Computed values

Sc4TiSe3 [Cmmm] by PBEsol+SOC (remark: not the ground state) => net moment 3.15 μB/formula unit
monoclinic GdBi<sub>2</sub>O<sub>4</sub>F [P2/m, monoclinic] by r2SCAN meta-GGA => total spin moment 0.00 μB per formula unit